Computed values

r2SCAN+rVV10 predicts that SnNbF7 (P21/m) has a formation energy of -3.09 eV per atom.
PET-OMAD-S (machine-learned potential) predicts that ZnCaSi (P4/nmm) has a formation energy of -0.44 eV per atom.